| formula | symmetry | functional | remark | result |
|---|---|---|---|---|
| Rb2Na3InI6 | C2/m | r²SCAN+rVV10 | - | unit cell volume (Z = 2) 935.8 Å³ |
| Bi12MoSb11Te36 | P1, No. 1 | r²SCAN+rVV10 | - | unit cell volume (Z = 1) 2024 Å³; volume per atom 33.74 Å³ |
| GdPd2Al3 intermetallic | P6/mmm, No. 191 | r²SCAN | - | unit cell volume (Z = 1) 105.8 Å³; volume per atom 17.63 Å³ |
| CuAl2-type CuIn2 | - | PBEsol | - | unit cell volume 229.2 Å³; number of atoms in the cell 12 |
| PtGe2 (platinum germanide) | Pnnm, No. 58 | LDA | - | unit cell volume (6 atoms) 102.0 Å³ |
| KYIn2I3Cl3 | P1 | PBEsol | - | unit cell volume (Z = 1) 364.9 Å³ |
| BaGeN2 | Cmce, No. 64 | r²SCAN | - | unit cell volume (Z = 8) 530.6 Å³ |
| zinc-blende GaAs | F-43m | LDA | - | unit cell volume 175.8 Å³; number of atoms in the cell 8 |
| Ta4NiAl intermetallic | I422, No. 97 | rMS-RPBEl | - | unit cell volume (12 atoms) 194.2 Å³ |
| Li3Sb (lithium antimonide) | P4/mmm, No. 123 | r²SCAN | - | unit cell volume (Z = 1) 73.77 Å³ |
| ScNi4Cu intermetallic | F-43m, No. 216 | HISS | - | unit cell volume (Z = 4) 293.0 Å³; volume per atom 12.21 Å³ |
| LaCuSn intermetallic | P63mc, No. 186 | PET-MAD-S 1.6 (machine-learned potential) | doubtful: it relaxed to a cell whose proportions differ from the given one's by over 8% | unit cell volume 150.5 Å³; number of atoms in the cell 6; volume per atom 25.09 Å³ |
| Ga4Sb3P | P-43m, No. 215 | r²SCAN | - | unit cell volume 212.1 Å³; number of formula units Z 1 |
| W2Al3Ge (tungsten aluminum germanide) | C2, No. 5 | r²SCAN | - | unit cell volume 180.1 Å³; number of formula units Z 2 |
| BaPt2As2 (barium platinum arsenide) | P4/nmm, No. 129 | r²SCAN | - | unit cell volume (Z = 2) 210.7 Å³; volume per atom 21.07 Å³ |
| SnGe7C4 | P3m1, No. 156 | PET-MAD-S 1.6 (machine-learned potential) | - | unit cell volume 190.5 Å³; number of formula units Z 1 |
| CsHgAl2Cl8 (cesium mercury aluminum chloride) | R-3, No. 148 | r²SCAN+rVV10 | - | unit cell volume (hexagonal axes, Z = 3) 1031 Å³ |
| Fe3Pt6Ni2Ag intermetallic | C2/m, No. 12 | PBE | - | unit cell volume (24 atoms) 343.5 Å³ |
| Mg5CuZn | P4/mmm | r²SCAN | - | unit cell volume (7 atoms) 137.8 Å³; volume per atom 19.68 Å³ |
| TaPtIn intermetallic | F-43m, No. 216 | PBEsol | - | unit cell volume (12 atoms) 237.4 Å³ |
| Sr4Sn11NbO16 (strontium tin niobium oxide) | P1, No. 1 | r²SCAN | - | unit cell volume (Z = 1) 587.2 Å³ |
| K2NiF4-type Ca2SiO4 | I4/mmm, No. 139 | MACE-MPA-0 (machine-learned potential) | - | unit cell volume (Z = 2) 152.9 Å³ |
| TiRuTe (titanium ruthenium telluride) | F-43m, No. 216 | PET-OMAD-S (machine-learned potential) | - | unit cell volume (Z = 4) 224.2 Å³ |
| BaCaBiF (barium calcium bismuth fluoride) | P4/nmm, No. 129 | SOGGA | - | unit cell volume 233.2 Å³; number of atoms in the cell 8 |
| CaClI | C2/m, No. 12 | rev-vdW-DF2 | - | unit cell volume 410.4 Å³; number of atoms in the cell 12 |
| Cu4WO5 (copper tungsten oxide) | P-42m, No. 111 | r²SCAN | - | unit cell volume (10 atoms) 128.4 Å³; volume per atom 12.84 Å³ |
| wurtzite ZnS | P63mc | revPBE | - | unit cell volume 82.28 Å³; number of formula units Z 2; volume per atom 20.57 Å³ |
| TaW2S2Se4 | P3m1, No. 156 | rev-vdW-DF2 | - | unit cell volume (9 atoms) 186.2 Å³ |
| CaMnRhP2 (calcium manganese rhodium phosphide) | I-4m2, No. 119 | r²SCAN | - | unit cell volume (10 atoms) 154.2 Å³ |
| InCu intermetallic | P4/mmm, No. 123 | PET-OMAD-S (machine-learned potential) | - | unit cell volume 33.30 Å³; number of formula units Z 1 |
| IrPt intermetallic | I41/amd, No. 141 | MS-B86bl | - | unit cell volume (Z = 4) 115.3 Å³ |
| ZrPtGe (zirconium platinum germanide) | Pnma, No. 62 | r²SCAN+D3(BJ)-ATM | - | unit cell volume (Z = 4) 203.8 Å³ |